Ca2Ni2Au (space group Immm) by DFT-r2SCAN => density of electronic states at εF 0.45 per eV per atom
MgInBi2 (space group P4/mmm) by r2SCAN+rVV10 => density of electronic states at εF 0.46 per eV per atom
LaYIr (space group C2/m) by DFT-r2SCAN => density of electronic states at εF 1.05 per eV per atom
Tm3Mg2Al2 (space group Cmmm) by DFT-r2SCAN => density of electronic states at εF 0.68 per eV per atom
Hf3Zn3N (space group Fd-3m) by DFT-r2SCAN => density of electronic states at εF 0.46 per eV per atom
Ta2Ru5ZnB2 (space group P4/mbm) by DFT-r2SCAN => density of electronic states at εF 0.46 per eV per atom
LiAc3Fe2O9 (space group P-3m1) by r2SCAN+U => density of electronic states at εF 0.084 per eV per atom
Ag6CdF12 (space group R-3) by DFT-r2SCAN => density of electronic states at εF 0.37 per eV per atom
Y2Ga3Sn3 (space group Pmmm) by DFT-r2SCAN => density of electronic states at εF 0.42 per eV per atom
RbTlNpTe3 (space group P21/m) by r2SCAN+rVV10 => density of electronic states at εF 0.25 per eV per atom
Zr2Nb3Ru (space group P63/mmc) by DFT-r2SCAN => density of electronic states at εF 0.60 per eV per atom
SrMgZnAl2 (space group Imm2) by DFT-r2SCAN => density of electronic states at εF 0.35 per eV per atom
Y4SnAsSe2 (space group P2/m) by r2SCAN+rVV10 => density of electronic states at εF 0.24 per eV per atom
SrAuAl (space group P213) by DFT-r2SCAN => density of electronic states at εF 0.25 per eV per atom
RuAgSb6 (space group C2/m) by r2SCAN+rVV10 => density of electronic states at εF 0.44 per eV per atom
Mg3Ag2Ga9 (space group Immm) by DFT-r2SCAN => density of electronic states at εF 0.29 per eV per atom